DFT results

Ca2La4Pd5Pt (I4/mmm) by HISS => unit cell volume 582.9 Å³, number of atoms in the cell 24, volume per atom 24.29 Å³
tetragonal Mg6SiAl (P4/mmm) by r2SCAN+SOC => unit cell volume 158.9 Å³, number of atoms in the cell 8
tetragonal zirconium tungsten silicide (Zr2WSi2) (P4/mbm) by r²SCAN => unit cell volume (Z = 2) 170.3 Å³
rhombohedral W-V compound W4V3 (R-3m) by SevenNet-0 (machine-learned potential) => unit cell volume (hexagonal axes, 21 atoms) 316.8 Å³, volume per atom 15.09 Å³